DFT results

We ran r2SCAN meta-GGA on monoclinic InSn (space group P2_1/m) and found that its n(Sn 5p) per atom summed over filled states is 2.4 and its occupied Sn 5p band center relative to the Fermi level is -3.00 eV. We ran r²SCAN+U on tetragonal Sr2NdCu2NbO8 (space group I4/mcm) and found that its n(Nd 5d) per atom summed over filled states is 1.3, its band center ε_5d − E_VBM of occupied Nd states is -3.11 eV, its n(Cu 3d) per atom summed over filled states is 9.2, its band center ε_3d − E_VBM of occupied Cu states is -3.62 eV, its n(Nb 4d) per atom summed over filled states is 2.6 and its band center ε_4d − E_VBM of occupied Nb states is -4.45 eV. When LaMgAg (space group P-6m2) is calculated with r2SCAN meta-GGA, the n(La 5d) per atom summed over filled states is 2.7, the occupied La 5d band center relative to the Fermi level is -1.41 eV, the n(La 4f) per atom summed over filled states is 0.1, the occupied La 4f band center relative to the Fermi level is -1.04 eV, the n(Ag 4d) per atom summed over filled states is 9.8 and the occupied Ag 4d band center relative to the Fermi level is -4.89 eV. When tetragonal FeAl2O4 (space group I4_1/amd) is calculated with r²SCAN+U, the n(Fe 3d) per atom summed over filled states is 6.2, the band center ε_3d − E_VBM of occupied Fe states is -3.52 eV, the n(Al 3p) per atom summed over filled states is 0.7, the band center ε_3p − E_VBM of occupied Al states is -5.92 eV, the n(O 2p) per atom summed over filled states is 5.2 and the band center ε_2p − E_VBM of occupied O states is -4.95 eV. We ran r2SCAN meta-GGA on CaMgRh (space group P-62m) and found that its n(Rh 4d) per atom summed over filled states is 9.1 and its occupied Rh 4d band center relative to the Fermi level is -1.68 eV. When trigonal La6FeSn2S14 (space group P3) is calculated with r2SCAN meta-GGA, the n(La 5d) per atom summed over filled states is 1.7, the n(La 4f) per atom summed over filled states is 0.2, the band center ε_4f − E_VBM of occupied La states is -2.28 eV, the n(Fe 3d) per atom summed over filled states is 6.3, the band center ε_3d − E_VBM of occupied Fe states is -3.19 eV and the n(Sn 5s) per atom summed over filled states is 1.1. When tetragonal Ni5AlP (space group P4/mmm) is calculated with r2SCAN meta-GGA, the n(Ni 3d) per atom summed over filled states is 8.9, the occupied Ni 3d band center relative to the Fermi level is -2.21 eV, the n(Al 3p) per atom summed over filled states is 2.5, the occupied Al 3p band center relative to the Fermi level is -4.23 eV, the n(P 3p) per atom summed over filled states is 3.8 and the occupied P 3p band center relative to the Fermi level is -5.79 eV. We ran r²SCAN+rVV10 on orthorhombic Nb3WTe6Se2 (space group Imm2) and found that its n(Nb 4d) per atom summed over filled states is 4.3, its occupied Nb 4d band center relative to the Fermi level is -2.25 eV, its n(W 5d) per atom summed over filled states is 4.9, its occupied W 5d band center relative to the Fermi level is -2.61 eV, its n(Te 5s) per atom summed over filled states is 1.8 and its occupied Te 5s band center relative to the Fermi level is -11.12 eV. We ran r²SCAN+rVV10 on monoclinic Tl3La2BiSe6 (space group C2/m) and found that its n(Tl 6s) per atom summed over filled states is 1.9, its band center ε_6s − E_VBM of occupied Tl states is -4.56 eV, its n(Tl 6p) per atom summed over filled states is 1.0, its n(La 5d) per atom summed over filled states is 1.8, its n(La 4f) per atom summed over filled states is 0.2 and its band center ε_4f − E_VBM of occupied La states is -1.46 eV. When trigonal CaPtRhO6 (space group P-31c) is calculated with r2SCAN meta-GGA, the n(Pt 5d) per atom summed over filled states is 7.3, the occupied Pt 5d band center relative to the Fermi level is -4.58 eV, the n(Rh 4d) per atom summed over filled states is 6.7, the occupied Rh 4d band center relative to the Fermi level is -4.32 eV, the n(O 2p) per atom summed over filled states is 4.8 and the occupied O 2p band center relative to the Fermi level is -3.52 eV. We ran r²SCAN+U+rVV10 on monoclinic Cu2ICl3 (space group Pm) and found that its n(Cu 3d) per atom summed over filled states is 9.5, its band center ε_3d − E_VBM of occupied Cu states is -3.87 eV, its n(I 5p) per atom summed over filled states is 5.2, its band center ε_5p − E_VBM of occupied I states is -2.39 eV, its n(Cl 3p) per atom summed over filled states is 5.5 and its band center ε_3p − E_VBM of occupied Cl states is -3.23 eV. When orthorhombic Ca8InAl2 (space group Immm) is calculated with r2SCAN meta-GGA, the n(In 5s) per atom summed over filled states is 1.6, the occupied In 5s band center relative to the Fermi level is -5.29 eV, the n(In 5p) per atom summed over filled states is 4.0, the occupied In 5p band center relative to the Fermi level is -1.23 eV, the n(Al 3p) per atom summed over filled states is 3.9 and the occupied Al 3p band center relative to the Fermi level is -1.19 eV. When orthorhombic La7Ru2Ag2 (space group Cmmm) is calculated with r2SCAN meta-GGA, the n(Ag 4d) per atom summed over filled states is 9.8 and the occupied Ag 4d band center relative to the Fermi level is -4.84 eV. We ran r2SCAN meta-GGA on double perovskite Ca2LaRuO6 and found that its n(O 2p) per atom summed over filled states is 5.0 and its band center ε_2p − E_VBM of occupied O states is -2.34 eV. We ran r2SCAN meta-GGA on triclinic Sn5O2(PO4)2 (space group P-1) and found that its n(Sn 5s) per atom summed over filled states is 1.6, its band center ε_5s − E_VBM of occupied Sn states is -3.91 eV, its n(Sn 5p) per atom summed over filled states is 1.2, its band center ε_5p − E_VBM of occupied Sn states is -3.17 eV, its n(P 3p) per atom summed over filled states is 1.1 and its band center ε_3p − E_VBM of occupied P states is -6.36 eV. When orthorhombic C4H14F5N2Sc (space group Ibam) is calculated with r²SCAN+rVV10, the n(C 2p) per atom summed over filled states is 3.1, the band center ε_2p − E_VBM of occupied C states is -2.96 eV, the n(F 2p) per atom summed over filled states is 5.6 and the band center ε_2p − E_VBM of occupied F states is -1.12 eV.